Simulation summary

the RPA on the spins' coupling (on r²SCAN+U's orbitals) predicts that monoclinic titanium vanadium oxide Ti2VO5 in C2/c has a FM stabilisation energy in the random-phase approximation (RPA) of -15 meV per magnetic atom and an exchange coupling J through a single anion (RPA) of -7.6 meV.